Formula	Symmetry	Case	Functional	Initial-state BE shift [eV]
1T-titanium disulphide	P-3m1, no. 164	titanium 2p core state, reference: titanium, in space group 194	r2SCAN	1.15
La2NiO4	Cmce, no. 64	lanthanum 3d core state, reference: fcc lanthanum, in space group 225	r2SCAN	-1.55